Computed values

Zr2FeCoIr2Al2 (P-4m2) by r2SCAN meta-GGA -> size of the spin moment per cobalt atom with spin-orbit interaction included 1.46 μB